At the r²SCAN+rVV10 with HSE06 band edges level, an orthorhombic InS(100)/monoclinic Zn2V2O7(021) junction shows a ΔE_v (InS relative to Zn2V2O7) of 1.65 eV and a ΔE_c (InS relative to Zn2V2O7) of 0.09 eV.
According to HSE06, a tetragonal AlInAs2(100) [zincblende (110)]/cubic Ge(110) junction (remark: not checked against measurements) has a ΔE_v (AlInAs2 relative to Ge) of -0.76 eV and a ΔE_c (AlInAs2 relative to Ge) of -0.06 eV.
According to r²SCAN+rVV10 with HSE06 band edges, a hexagonal CdSe(10-10)/orthorhombic AlTaO4(010) junction has a ΔE_v (CdSe relative to AlTaO4) of 1.97 eV and a ΔE_c (CdSe relative to AlTaO4) of -1.55 eV.
According to r²SCAN+rVV10 with HSE06 band edges, a cubic SrF2(110)/CaFe2O4-type SrY2O4(001) junction, coincidence cell 2 has a ΔE_v (SrF2 relative to SrY2O4) of -3.62 eV and a ΔE_c (SrF2 relative to SrY2O4) of 0.148 eV.
According to r²SCAN+rVV10 with HSE06 band edges, a sillenite Bi12GeO20(100)/HfO2(001) (Pbca) junction has a ΔE_v (Bi12GeO20 relative to HfO2) of 1.10 eV.
At the r²SCAN+rVV10 with HSE06 band edges level, Pna21 MgGeN2(100) on P-3m1 ZrS2(0001) shows a ΔE_v (MgGeN2 relative to ZrS2) of -0.34 eV and a ΔE_c (MgGeN2 relative to ZrS2) of 2.16 eV.
At the r²SCAN+rVV10 with HSE06 band edges level, Pmn21 Cu2MgSiS4(010) on P42/nmc ZrO2(101), fit 2 shows a ΔE_v (Cu2MgSiS4 relative to ZrO2) of 2.91 eV and a ΔE_c (Cu2MgSiS4 relative to ZrO2) of 0.323 eV.
According to r²SCAN+rVV10 with HSE06 band edges, R-3m KPrTe2(10-11) on F-43m InAs(110) (remark: 4f levels left out) has a ΔE_v (KPrTe2 relative to InAs) of -0.28 eV and a ΔE_c (KPrTe2 relative to InAs) of 1.03 eV.
At the r²SCAN+rVV10 with HSE06 band edges level, a cubic LiBr(100)/orthorhombic SiS2(110) junction shows a ΔE_v (LiBr relative to SiS2) of 0.426 eV and a ΔE_c (LiBr relative to SiS2) of 2.68 eV.
At the r²SCAN+rVV10 with dielectric-dependent hybrid r²SCAN band edges level, a zinc-blende BeTe(100)/tetragonal ZnSiAs2(100) junction, coincidence cell 4 (remark: not checked against measurements) shows a ΔE_v (BeTe relative to ZnSiAs2) of 0.10 eV and a ΔE_c (BeTe relative to ZnSiAs2) of 1.06 eV.
According to r²SCAN+rVV10 with HSE06 band edges, a rhombohedral MoS2(0001)/tetragonal Cu2HgSiTe4(103) junction has a ΔE_v (MoS2 relative to Cu2HgSiTe4) of -0.73 eV and a ΔE_c (MoS2 relative to Cu2HgSiTe4) of -0.02 eV.
According to r²SCAN+rVV10 with HSE06 band edges, Pnma SrY2O4(101) on P21/m Zn3Mo2O9(001) has a ΔE_v (SrY2O4 relative to Zn3Mo2O9) of -0.15 eV and a ΔE_c (SrY2O4 relative to Zn3Mo2O9) of 0.75 eV.